First-principles data

| Crystal | Symmetry | Method | Remark | Formation energy [eV per atom] |
|---|---|---|---|---|
| Ta2IrAl3 intermetallic | P63/mmc | MACE-MPA-0 (machine-learned potential) | - | -0.55 |
| rubidium thallium zinc chloride RbTlZn2Cl6 | C2/c | r2SCAN+rVV10 | - | -1.59 |
| Ta3Nb4W2 | C2/m | r2SCAN | - | -0.03 |
| VRhGa2 intermetallic | Fm-3m | r2SCAN | - | -0.50 |
| TiSe2S | P21/m | r2SCAN+rVV10 | - | -1.03 |
| CsYBe2F8 | R32 | r2SCAN | - | -3.74 |
| Ta2Au2C | R-3m | BEEF-vdW | - | -0.35 |
| BaGe3Te4 | Pm | PBEsol | - | -0.45 |
| Ti8C3ON3 | R-3m | r2SCAN | - | -1.57 |
| YAg4Al | F-43m | HSE06 | doubtful: it includes the strain energy of another functional's geometry | -0.18 |
| NiNb2N3 | P63/mcm | r2SCAN | - | -0.85 |
| rubidium copper bismuth phosphide Rb5CuBiP | R3m | HSE06 | - | -0.29 |
| Mg2PdGa3 intermetallic | Pmm2 | r2SCAN | - | -0.34 |
| Ti8FeZn3 intermetallic | P4/mmm | r2SCAN | - | -0.16 |
| RuPd3 intermetallic | Pm-3m | r2SCAN+rVV10 | - | 0.23 |
| ytterbium magnesium silicide Yb2MgSi2 | P4/mbm | r2SCAN | - | -0.60 |
| Zr2SiN4 | P-6m2 | r2SCAN | - | -1.42 |
| Ge3Si2C | P3m1 | PBEsol | - | 0.40 |
| MnNi2Pt8 intermetallic | C2/m | r2SCAN | - | -0.22 |
| Ti3Ru3GeSi2 | P-62m | PET-OMat-S (machine-learned potential) | - | -0.73 |
| strontium mercury fluoride SrHg2F8 | I422 | r2SCAN | - | -2.07 |
| niobium arsenide Nb7As4 | C2/m | r2SCAN | - | -0.66 |
| platinum nickel palladium germanide Pt2NiPdGe2 | P-4m2 | r2SCAN | - | -0.37 |
| lithium barium phosphide LiBaP | P4/nmm | PBEsol | - | -0.96 |